amorphous Ge17S43.2Se39.8 by HSE06 hybrid DFT (remark: a learned potential made the glass) => calculated electronic band gap ignoring tail states 2.742 eV
amorphous Ge25Sb9Te66 by HSE06 hybrid DFT (remark: a learned potential made the glass) => calculated electronic band gap ignoring tail states 1.195 eV
a-Ge35Sb20Te45 by HSE06 hybrid DFT (remark: a learned potential made the glass) => calculated electronic band gap ignoring tail states 1.177 eV
amorphous Ge30Se70 by r2SCAN+D3 (remark: a learned potential made the glass) => calculated electronic band gap ignoring tail states 1.805 eV